First-principles data

We ran HISS on TlCr [Fd$\bar{3}$m] and found that its total spin moment is 0.00 μB per formula unit. When titanium dibromide [R3m] is calculated with rev-vdW-DF2, the total spin moment is 0.00 μB per formula unit. When Cr$_5$C$_4$ [I4/m] is calculated with DFT (r2SCAN), the total spin moment is 3.20 μB per formula unit. We ran r2SCAN+rVV10 on Ga$_3$InTe$_4$ [P3m1] and found that its total spin moment is 0.00 μB per formula unit. When Th$_2$GaN$_2$ [P4/nmm] is calculated with r2SCAN+rVV10, the total spin moment is 0.00 μB per formula unit. When Ga$_4$Pt$_6$Ca [P$\bar{6}$m2] is calculated with DFT (r2SCAN), the total spin moment is 0.00 μB per formula unit. When Ni$_4$MgO$_5$ [I4/m] is calculated with DFT (r2SCAN), the total spin moment is 0.00 μB per formula unit. When zinc metasilicate ilmenite is calculated with DFT (r2SCAN), the total spin moment is 0.00 μB per formula unit. When VMgO$_2$ [C2/m] is calculated with DFT (r2SCAN), the total spin moment is 0.00 μB per formula unit. When VCr$_2$MnTe$_6$ [I4$_1$/amd] is calculated with DFT (r2SCAN), the total spin moment is 12.0 μB per formula unit. When Co$_4$Ni$_8$Na$_3$KO$_{16}$ [Cmmm] is calculated with r2SCAN+U+rVV10, the total spin moment is 0.00 μB per formula unit. We ran r2SCAN+rVV10 on Cr$_2$Se$_2$IBr [Pm] (remark: the magnetic order is undecided) and found that its total spin moment is 6.0 μB per formula unit. We ran PBEsol+SOC on Rh$_3$Cr [Pm$\bar{3}$m] (remark: other calculations of this phase find no net moment) and found that its total spin moment is 1.13 μB per formula unit. When NbTiO$_4$ [Pmma] is calculated with DFT (PBEsol), the total spin moment is 0.41 μB per formula unit. When InPd [Pm$\bar{3}$m] is calculated with r2SCAN+rVV10, the total spin moment is 0.00 μB per formula unit. When Zr$_2$MgO$_5$ [Cmcm] is calculated with hybrid DFT (HSE06), the total spin moment is 0.00 μB per formula unit. We ran DFT (r2SCAN) on TlLa$_3$ [Pm$\bar{3}$m] and found that its total spin moment is 1.06 μB per formula unit. When Na2Co3Sb2O7 [P3] is calculated with r2SCAN+U, the total spin moment is 0.00 μB per formula unit. When Ba6PtHf5O18 [R-3m] is calculated with DFT (r2SCAN), the total spin moment is 0.00 μB per formula unit. When Hf$_5$N$_4$ [P$\bar{3}$m1] is calculated with DFT (r2SCAN), the total spin moment is 0.00 μB per formula unit. We ran r2SCAN+rVV10 on SnPbGa$_{15}$Sb$_{15}$ [R3m] and found that its total spin moment is 0.00 μB per formula unit. We ran DFT (r2SCAN) on Co$_7$V [P$\bar{6}$m2] and found that its total spin moment is 8.99 μB per formula unit. When Ga$_6$In$_6$NiGd$_4$ [Im$\bar{3}$m] is calculated with PBE+U, the total spin moment is 0.00 μB per formula unit. We ran r2SCAN+rVV10 on ferric hydroxide [R3c] and found that its total spin moment is 0.00 μB per formula unit.